Carbon at an interstitial site in tantalum-oxygen glass (28.6 at.% Ta and 71.4 at.% O) (mean across sites) was studied in HSE06 (remark: this method failed its lab check; a learned potential made the glass), where its ε(4+/2+) − E_v equals 3.05 eV, its E_c − ε(4+/2+) equals 1.84 eV, its ε(2+/0) − E_v equals 3.84 eV, its E_c − ε(2+/0) equals 1.04 eV, its ε(0/2−) − E_v equals 3.80 eV and its E_c − ε(0/2−) equals 1.09 eV. Hydrogen at an interstitial site in Cu2Ga2SeS3 (space group C2) was studied in r2SCAN with HSE06 band edges (remark: further charges may be stable), where its ε(+/−) − E_v equals 1.16 eV and its E_c − ε(+/−) equals 0.77 eV. A nitrogen dopant on an oxygen site in LuBi3O6 (space group R-3) (18f lattice site located at 0.05, 0.2, 0.39) was studied in r2SCAN with HSE06 band edges (remark: further charges may be stable), where its ε(+/−) − E_v equals 0.96 eV and its E_c − ε(+/−) equals 2.49 eV. Within r²SCAN, a hydrogen–vacancy defect pair (H_i–Vac_O) in wurtzite zinc(II) oxide (space group P6_3mc) (remark: the atom fills the vacancy) is found to have an ε(3+/+) − E_v of -0.06 eV. An arsenic dopant on a selenium site in Sb4(P2Se6)3 (space group P2_1/c) (at (0.16, 0.65, 0.11) on a 4e lattice site) was studied in HSE06, where its ε(+/−) − E_v equals 0.78 eV and its E_c − ε(+/−) equals 1.29 eV. Within HSE06, Cl on S's site in HP2-SiS2 (space group P21/c) (site 4e at 0.41 0.14 0.58) is found to have an ε(+/0) − E_v of 2.54 eV, an E_c − ε(+/0) of 1.32 eV, an ε(0/−) − E_v of 2.94 eV and an E_c − ε(0/−) of 0.92 eV. Within r2SCAN with HSE06 band edges, a magnesium dopant on a copper site in Cu2TiSe3 (space group C2/m) (4i position, fractional coordinates 0.04, 0, 0.16) (remark: further charges may be stable) is found to have an ε(+/0) − E_v of 0.74 eV and an E_c − ε(+/0) of 0.10 eV. Within HSE06, a phosphorus–nitrogen defect pair (P_C–N_C) in carbon (C) (space group Fd-3m) is found to have an ε(2+/+) − E_v of 2.06 eV, an E_c − ε(2+/+) of 3.24 eV, an ε(+/0) − E_v of 2.99 eV and an E_c − ε(+/0) of 2.31 eV. A molybdenum dopant on a vanadium site in BiMgVO5 (space group P2_1/c) was studied in HSE06 (remark: further charges may be stable), where its ε(+/0) − E_v equals 3.17 eV and its E_c − ε(+/0) equals 1.22 eV. A phosphorus vacancy defect in SrSi7P10 (space group P1) (Wyckoff site 1a, x = 0.55, y = 0.16, z = 0.91) was studied in DD-RSH-CAM, where its ε(+/0) − E_v equals 0.86 eV, its E_c − ε(+/0) equals 0.50 eV, its ε(0/−) − E_v equals 1.12 eV and its E_c − ε(0/−) equals 0.24 eV. Within HSE06, a magnesium dopant on a gallium site in BaGaSnH (space group P3m1) is found to have an ε(0/−) − E_v of 0.00 eV and an E_c − ε(0/−) of 0.82 eV. An aluminum dopant on a titanium site in tetragonal barium titanium oxide (space group P4mm) was studied in HSE06 (remark: By its imaginary polar vibration the perfect crystal would distort at 0 K, and these numbers are for the undistorted form), where its ε(+/−) − E_v equals 0.66 eV and its E_c − ε(+/−) equals 2.70 eV.